* Nb₂FeRu₅B₂ (niobium iron ruthenium boride) in P4/mbm: r²SCAN electrons per atom (filled shells, Nb 4d) 3.9, band centre from the Fermi level (filled shells, Nb 4d) -2.95 eV, electrons per atom (filled shells, Fe 3d) 6.4, band centre from the Fermi level (filled shells, Fe 3d) -3.58 eV, electrons per atom (filled shells, Ru 4d) 7.3, band centre from the Fermi level (filled shells, Ru 4d) -3.07 eV
* CaLa₅N₆ (calcium lanthanum nitride) in C2/m: r²SCAN electrons per atom (filled shells, La 5d) 1.6, band centre from the Fermi level (filled shells, La 5d) -1.62 eV, electrons per atom (filled shells, La 4f) 0.2, band centre from the Fermi level (filled shells, La 4f) -0.97 eV, electrons per atom (filled shells, N 2p) 4.0, band centre from the Fermi level (filled shells, N 2p) -1.14 eV
* Pt₂CuZn₅ intermetallic in I4/mmm: r²SCAN electrons per atom (filled shells, Pt 5d) 9.4, band centre from the Fermi level (filled shells, Pt 5d) -3.52 eV, electrons per atom (filled shells, Cu 3d) 9.8, band centre from the Fermi level (filled shells, Cu 3d) -3.31 eV, electrons per atom (filled shells, Zn 3d) 10, band centre from the Fermi level (filled shells, Zn 3d) -7.75 eV
* MnPd₄Zn₅ intermetallic in P4/mmm: r²SCAN electrons per atom (filled shells, Mn 3d) 5.7, band centre from the Fermi level (filled shells, Mn 3d) -3.29 eV, electrons per atom (filled shells, Pd 4d) 9.6, band centre from the Fermi level (filled shells, Pd 4d) -3.32 eV, electrons per atom (filled shells, Zn 3d) 10, band centre from the Fermi level (filled shells, Zn 3d) -7.50 eV
* Y₃Rh₂Pd intermetallic in P4/mmm: r²SCAN electrons per atom (filled shells, Y 4d) 2.0, band centre from the Fermi level (filled shells, Y 4d) -2.57 eV, electrons per atom (filled shells, Rh 4d) 8.4, band centre from the Fermi level (filled shells, Rh 4d) -2.51 eV, electrons per atom (filled shells, Pd 4d) 9.3, band centre from the Fermi level (filled shells, Pd 4d) -3.54 eV
* Y4Ru3Rh in Pmmm: r²SCAN electrons per atom (filled shells, Y 4d) 2.0, band centre from the Fermi level (filled shells, Y 4d) -1.91 eV, electrons per atom (filled shells, Ru 4d) 7.5, band centre from the Fermi level (filled shells, Ru 4d) -1.44 eV, electrons per atom (filled shells, Rh 4d) 8.4, band centre from the Fermi level (filled shells, Rh 4d) -2.21 eV
* Hf₂RuIr intermetallic in Cmcm: r²SCAN electrons per atom (filled shells, Hf 5d) 2.9, band centre from the Fermi level (filled shells, Hf 5d) -2.84 eV, electrons per atom (filled shells, Ru 4d) 7.4, band centre from the Fermi level (filled shells, Ru 4d) -2.37 eV, electrons per atom (filled shells, Ir 5d) 8.0, band centre from the Fermi level (filled shells, Ir 5d) -3.22 eV
* NbWSe₄ (niobium tungsten selenide) in P6̄m2: r2SCAN+rVV10 electrons per atom (filled shells, Nb 4d) 4.1, band centre from the Fermi level (filled shells, Nb 4d) -2.91 eV, electrons per atom (filled shells, W 5d) 5.0, band centre from the Fermi level (filled shells, W 5d) -3.03 eV, electrons per atom (filled shells, Se 4p) 4.3, band centre from the Fermi level (filled shells, Se 4p) -3.30 eV